First-principles data

compound, symmetry, system, functional, reflectivity difference ΔR between polarisations at λ = 1064 nm [points]
YCuAsO, #129, "wavelength: 1064, thickness: 10", DFT-r2SCAN, 68